Computed values

a (001)-oriented Al3 In1 Sr2 surface (Cm) was studied in r2SCAN meta-GGA, where its ΔE_ads of undissociated NH3 at the r²SCAN level equals -0.75 eV.